| Compound | Symmetry | Functional | Valence-band spin splitting [meV] | Linear-in-k valence-band spin-splitting parameter [eV Å] | Conduction band spin-splitting energy [meV] | Spin-splitting parameter α of the conduction band [eV Å] |
|---|---|---|---|---|---|---|
| InVO₄ | I4₁/amd, no. 141 | r2SCAN with spin–orbit coupling | 0.00 | 0.00 | 0.00 | 0.00 |